Simulation summary

Task: estimate the r2SCAN result for Cs₂CdSnTe₄ (space group I-42m, No. 121).
Answer: Debye velocity vD 1.44 km s⁻¹, highest acoustic velocity v_max over all propagation directions 3.02 km s⁻¹, minimum sound velocity over all directions 1.08 km s⁻¹, polycrystalline specific acoustic impedance ρv_L 12.0 MRayl and minimum lattice thermal conductivity at 300 K (Cahill model) 0.23 W/m-K

Task: estimate the r2SCAN result for KLuZnTe3 (space group Cmcm).
Answer: Debye velocity vD 1.31 km s⁻¹, highest acoustic velocity v_max over all propagation directions 3.43 km s⁻¹, minimum sound velocity over all directions 0.40 km s⁻¹, polycrystalline specific acoustic impedance ρv_L 14.0 MRayl and minimum lattice thermal conductivity at 300 K (Cahill model) 0.27 W/m-K